DFT results

With DFT (PBE), we obtain for Rb2PbO3 (space group Cmcm) a unit cell volume (24 atoms) of 520.6 Å³.
With DFT (PBEsol), we obtain for tetragonal As2 Cr1 Cu3 (space group P-4m2) a unit cell volume (Z = 1) of 82.39 Å³.
With DFT (PBE), we obtain for cubic Li3 P1 (space group Fm-3m) a unit cell volume of 208.7 Å³ and a number of atoms in the cell of 16.
With DFT (PBEsol), we obtain for tetragonal Hg5 Se1 Te4 (space group I-4) a unit cell volume of 668.1 Å³ and a number of formula units Z of 2.
Calculations on tetragonal Cs1 Na1 Po1 (space group P4/nmm) with r2SCAN meta-GGA yield a unit cell volume of 259.8 Å³ and a number of formula units Z of 2.
Calculations on rhombohedral Cd3 Se1 Te3 Zn1 (space group R3m) with DFT (PBE) yield a unit cell volume (hexagonal axes) of 789.4 Å³ and a number of atoms in the cell of 24.
Calculations on tetragonal Bi1 Cu1 O1 Te1 (space group P4/nmm) with PET-OMat-S (machine-learned potential) yield a unit cell volume of 159.8 Å³ and a number of formula units Z of 2.
With r2SCAN meta-GGA, we obtain for monoclinic ordered LaSi0.875Ge0.125 (space group Cm) a unit cell volume of 833.3 Å³ and a number of atoms in the cell of 32.
With RPBE, we obtain for tetragonal O2 Sc2 Te1 (space group I4/mmm) a unit cell volume of 170.3 Å³ and a number of atoms in the cell of 10.
Calculations on trigonal ordered In0.25Al0.75N (space group P3m1) with PET-MAD-S 1.6 (machine-learned potential) yield a unit cell volume (8 atoms) of 93.15 Å³.
Calculations on monoclinic Br3 Cd1 (space group C2) with GAM yield a unit cell volume (Z = 4) of 613.1 Å³.
Calculations on monoclinic Mg1 O4 Sr1 (space group C2) with HSE06 hybrid DFT yield a unit cell volume of 147.3 Å³ and a number of atoms in the cell of 12.